Simulation summary

Cu<sub>2</sub>Ga<sub>2</sub>SeS<sub>3</sub> (#5)
functional: PET-OMAD-S (machine-learned potential)
transverse wave speed c<sub>T</sub> in a polycrystalline solid: 2.587 km/s
elastic-constant Debye temperature T<sub>D</sub>: 323.2 K

SrPS<sub>4</sub> (#2), conduction electrons
functional: r2SCAN + spin-orbit coupling
thermopower S with 1e+18 carriers/cm³ at 900 K: -759 μV K⁻¹
thermopower S with 1e+19 carriers/cm³ at 900 K: -560 μV K⁻¹
thermopower S with 1e+20 carriers/cm³ at 900 K: -362 μV K⁻¹
thermopower S with 1e+21 carriers/cm³ at 900 K: -157 μV K⁻¹

hafnon (hafnium(IV) silicate), H at an interstitial site complexed with an O vacancy
functional: hybrid DFT (HSE06)
binding energy (energy cost of separating the pair) for V<sub>O</sub> (q = +2) + H<sub>i</sub> (q = +1) ⇌ (V<sub>O</sub>-H<sub>i</sub>) (q = +3): -0.15 eV
binding energy (energy cost of separating the pair) for V<sub>O</sub> (q = 0) + H<sub>i</sub> (q = -1) ⇌ (V<sub>O</sub>-H<sub>i</sub>) (q = -1): 0.45 eV
binding energy (energy cost of separating the pair) for V<sub>O</sub> (q = -1) + H<sub>i</sub> (q = -1) ⇌ (V<sub>O</sub>-H<sub>i</sub>) (q = -2): 0.83 eV
binding energy (energy cost of separating the pair) for V<sub>O</sub> (q = -2) + H<sub>i</sub> (q = -1) ⇌ (V<sub>O</sub>-H<sub>i</sub>) (q = -3): 0.61 eV

antimony(III) selenide (#167)
functional: HSE06 + spin-orbit coupling
intrinsic Seebeck coefficient along the a axis at room temperature: 4 μV K⁻¹
intrinsic Seebeck coefficient along the a axis at 600 K: 17 μV K⁻¹
intrinsic Seebeck coefficient along the a axis at 900 K: 23 μV K⁻¹
Seebeck tensor component S<sub>cc</sub> at room temperature without doping: -193 μV K⁻¹
Seebeck tensor component S<sub>cc</sub> at 600 K without doping: -164 μV K⁻¹
Seebeck tensor component S<sub>cc</sub> at 900 K without doping: -141 μV K⁻¹

K4Cu2(O2)(OH)6·10H2O (P-1)
functional: r2SCAN+rVV10
ρ<sub>calc</sub>: 1.99 g/cm³
crystal binding energy relative to isolated atoms: 3.59 eV atom⁻¹

CaIn<sub>5</sub> (#65)
functional: DFT (r2SCAN)
shear modulus of elasticity: 11.8 GPa
E: 32.4 GPa
Poisson coefficient: 0.37
ρ<sub>calc</sub>: 6.52 g/cm³
bulk modulus (K): 41.8 GPa
universal anisotropy index A^U: 2.0

η-MgZn2 (P63/mmc), (10-11) surface, ending in half a plane of Zn over 2 Zn
functional: DFT (r2SCAN)
mean tensile surface stress (τ<sub>11</sub> + τ<sub>22</sub>)/2: 1.7 N/m

Hg<sub>2</sub>GeS<sub>4</sub> (#121)
functional: hybrid DFT (HSE06)
magnetic moment: 0.00 μB per atom

(0001) Mg<sub>3</sub>Nb<sub>6</sub>O<sub>11</sub> surface (#164), terminated by a half-occupied layer of Mg, with Mg and 3 O beneath
functional: DFT (r2SCAN)
mean tensile surface stress (τ<sub>11</sub> + τ<sub>22</sub>)/2: -1.7 N/m

Ta<sub>8</sub>Pd (#139)
functional: DFT (r2SCAN)
shear modulus of elasticity: 76.8 GPa
E: 205 GPa
Poisson coefficient: 0.34
ρ<sub>calc</sub>: 16.3 g/cm³
bulk modulus (K): 208 GPa
universal anisotropy index A^U: 0.06

Ba2Gd2O5 (P4mm)
functional: DFT (r2SCAN)
energy above the ground-state hull: 105 meV atom⁻¹
crystal binding energy relative to isolated atoms: 6.14 eV atom⁻¹
ρ<sub>calc</sub>: 6.52 g/cm³

SrCu<sub>2</sub>GaAl (#44)
functional: DFT (r2SCAN)
mean Bader atomic volume of strontium: 18.5 Å³
mean Bader atomic volume of copper: 19.7 Å³
mean Bader atomic volume of gallium: 24.4 Å³
mean Bader atomic volume of aluminum: 13.0 Å³

TaNiSi (F-43m), at 15 GPa
functional: HSE12s
remark: without LO-TO splitting
highest phonon wavenumber at q = 0 (without LO–TO splitting): 353 cm⁻¹

Cs<sub>3</sub>Pm<sub>3</sub>PaS<sub>8</sub> (#166)
functional: hybrid DFT (HSE06)
remark: 4f levels left out
calculated electronic band gap: 1.64 eV

BaGdO<sub>2</sub> (#166)
functional: DFT (r2SCAN)
remark: metallic, and in good metals electrons carry most of the heat
κ<sub>e</sub> at room temperature (Wiedemann–Franz, PBEsol): 31 W m-1 K-1
Pugh ratio (K/G): 1.64
longitudinal sound velocity v<sub>L</sub>: 4.92 km/s
shear sound velocity: 2.85 km/s
average speed of sound: 3.17 km/s
Debye temperature: 364 K
κ<sub>L</sub>,min: 0.88 W m-1 K-1

cadmium(II) sulfide (#186), conduction electrons
functional: r2SCAN + spin-orbit coupling
thermopower S with 1e+18 carriers/cm³ at 900 K: -409 μV K⁻¹
thermopower S with 1e+19 carriers/cm³ at 900 K: -220 μV K⁻¹
thermopower S with 1e+20 carriers/cm³ at 900 K: -82 μV K⁻¹